First-principles data

[r²SCAN] tetragonal HfTaGe (space group P4/nmm), external pressure of 7.5 GPa: average volume per atom = 17 Å3/atom
[r2SCAN+rVV10] tetragonal CaZnBi₂ (space group I4/mmm): size of the Zn NMR quadrupolar coupling CQ = 4.35 MHz, highest pure quadrupole resonance frequency of zinc = 1.31 MHz